| Formula | Symmetry | Method | Result |
|---|---|---|---|
| monoclinic Mo3W2Mg5Sr10O30 | C2/m | r2SCAN | nearest neighbours (Mo–O) 1.91 Å; nearest neighbours (W–O) 1.92 Å; nearest neighbours (Mg–O) 2.05 Å; nearest neighbours (Sr–O) 2.61 Å |
| RbCuCrTeSeS | P21/m | r2SCAN | nearest neighbours (Cr–S) 2.37 Å; nearest neighbours (Cu–Se) 2.37 Å; nearest neighbours (Cu–Te) 2.60 Å; nearest neighbours (Rb–S) 3.28 Å |
| KBe2AsH2 | Cmcm | r2SCAN | nearest neighbours (Be–H) 1.51 Å; nearest neighbours (Be–As) 2.26 Å; nearest neighbours (K–H) 3.04 Å |
| rhombohedral DyCsS2 | R-3m | r²SCAN+rVV10 | nearest neighbours (Dy–S) 2.76 Å; nearest neighbours (Cs–S) 3.46 Å |
| Hf3Zr5N2 | Ibam | r2SCAN | nearest neighbours (Hf–N) 2.20 Å; nearest neighbours (Zr–N) 2.26 Å; nearest neighbours (Zr–Zr) 3.14 Å |
| monoclinic CuBa2Cl6 | P21/c | r²SCAN+rVV10 | nearest neighbours (Cu–Cl) 2.29 Å; nearest neighbours (Ba–Cl) 3.10 Å |
| hexagonal IrRh2Mg3Y3 | P-62m | r2SCAN | nearest neighbours (Mg–Ir) 2.69 Å; nearest neighbours (Mg–Rh) 2.80 Å; nearest neighbours (Y–Ir) 2.96 Å |
| rhombohedral Al3PdLa2 | R-3m | r2SCAN | nearest neighbours (Pd–Al) 2.81 Å; nearest neighbours (La–Al) 3.31 Å |
| orthorhombic BiLa3Te2 | Cmmm | r²SCAN+rVV10 | nearest neighbours (La–Bi) 3.25 Å; nearest neighbours (La–Te) 3.25 Å |
| rhombohedral PaCe3Tl3Se8 | R-3m | r²SCAN+rVV10 | nearest neighbours (Pa–Se) 2.88 Å; nearest neighbours (Ce–Se) 2.97 Å; nearest neighbours (Tl–Se) 3.31 Å |
| tetragonal PtSrGe | I41md | r2SCAN | nearest neighbours (Pt–Ge) 2.45 Å; nearest neighbours (Sr–Pt) 3.19 Å |
| monoclinic Pd3NiTi3As4 | Pm | r2SCAN | nearest neighbours (Ni–As) 2.34 Å; nearest neighbours (Pd–As) 2.41 Å; nearest neighbours (Ti–As) 2.52 Å |
| cubic Np3CaK4O12 | Im-3m | r2SCAN | nearest neighbours (Np–O) 1.93 Å; nearest neighbours (Ca–O) 2.34 Å; nearest neighbours (K–O) 3.02 Å |
| TlSbP2S6 | P21 | r²SCAN+rVV10 | nearest neighbours (P–S) 1.96 Å; nearest neighbours (Sb–S) 2.56 Å; nearest neighbours (Tl–S) 3.21 Å |
| rhombohedral CuRhMgSr | R3m | r2SCAN | nearest neighbours (Mg–Rh) 2.59 Å; nearest neighbours (Mg–Cu) 2.60 Å; nearest neighbours (Sr–Cu) 2.97 Å |
| orthorhombic Cr2CaS4 | Imma | r2SCAN | nearest neighbours (Cr–S) 2.41 Å; nearest neighbours (Ca–S) 2.70 Å |
| K2Pu2HfTe6 | C2/m | r²SCAN+rVV10 | nearest neighbours (Hf–Te) 2.91 Å; nearest neighbours (Pu–Te) 3.13 Å; nearest neighbours (K–Te) 3.47 Å |
| tetragonal Rh4YLaSi4 | P4/mmm | r2SCAN | nearest neighbours (Rh–Si) 2.39 Å; nearest neighbours (Y–Si) 3.13 Å; nearest neighbours (La–Si) 3.20 Å |
| monoclinic Au2Cr | C2/m | r2SCAN | nearest neighbours (Cr–Au) 2.81 Å |
| monoclinic NpU2Na3S6 | C2/m | r2SCAN | nearest neighbours (U–S) 2.82 Å; nearest neighbours (Np–S) 2.83 Å; nearest neighbours (Na–S) 2.93 Å |
| monoclinic Sc6As2PS3 | C2/m | r2SCAN | nearest neighbours (Sc–P) 2.60 Å; nearest neighbours (Sc–S) 2.65 Å; nearest neighbours (Sc–As) 2.67 Å |
| Ca6RhAg5 | Cmmm | r2SCAN | nearest neighbours (Ca–Rh) 3.02 Å; nearest neighbours (Ca–Ag) 3.09 Å |
| orthorhombic Zn2Ir2Mo | Cmmm | r2SCAN | nearest neighbours (Zn–Zn) 2.64 Å; nearest neighbours (Ir–Zn) 2.65 Å; nearest neighbours (Mo–Ir) 2.69 Å |
| monoclinic HgScY | P21/m | r2SCAN | nearest neighbours (Sc–Hg) 2.80 Å; nearest neighbours (Y–Hg) 2.98 Å |